r2SCAN+rVV10 run on antifluorite lithium sulfide (space group Fm-3m) finished: unit cell volume = 182.5 Å³, number of atoms in the cell = 12
r2SCAN+rVV10 run on Sb2TeSe2 (space group Pnma) finished: unit cell volume = 586.6 Å³, number of atoms in the cell = 20
r2SCAN+rVV10 run on InPSe2S2 (space group C2) finished: unit cell volume (12 atoms) = 311.3 Å³
DFT-r2SCAN run on PtPd3 (space group P-6m2) finished: unit cell volume = 60.07 Å³, number of atoms in the cell = 4
r2SCAN+rVV10 run on TiMoReSe6 (space group Cm) finished: unit cell volume (Z = 2) = 375.1 Å³
rVV10 run on AgCuTeO4 (space group I-4) finished: unit cell volume = 215.7 Å³, number of atoms in the cell = 14, volume per atom = 15.41 Å³
DFT-PBEsol run on Li4TaNbV2S8 (space group Imm2) (remark: doubtful: it relaxed to a cell whose proportions differ from the given one's by over 8%) finished: unit cell volume (32 atoms) = 469.1 Å³
HSE06+D3 run on germanium monosulfide (GeS) (space group P63mc) finished: unit cell volume (4 atoms) = 104.8 Å³
PET-MAD-S 1.6 (machine-learned potential) run on Ge2Si (space group I4/mmm) finished: unit cell volume (Z = 2) = 108.7 Å³
DFT-r2SCAN run on Y3Pd4Si4 (space group Immm) finished: unit cell volume = 391.8 Å³, number of atoms in the cell = 22
DFT (LDA) run on 1T-HfS2 (space group P-3m1) finished: unit cell volume (3 atoms) = 62.15 Å³
r2SCAN+D3(BJ) run on Be3HgTe4 (space group P-43m) finished: unit cell volume (8 atoms) = 201.5 Å³
DFT-r2SCAN run on Hg7Se2Te5 (space group R3m) finished: unit cell volume (hexagonal axes, Z = 3) = 1418 Å³
DFT-PBE run on FeNiGa (space group P63/mmc) finished: unit cell volume (Z = 2) = 73.92 Å³, volume per atom = 12.32 Å³
optB86b-vdW run on SrCaSn2Te4 (space group P2/m) finished: unit cell volume = 269.5 Å³, number of atoms in the cell = 8, volume per atom = 33.69 Å³
DFT-r2SCAN run on Ti2CuAl5 (space group Pbam) finished: unit cell volume (Z = 2) = 238.2 Å³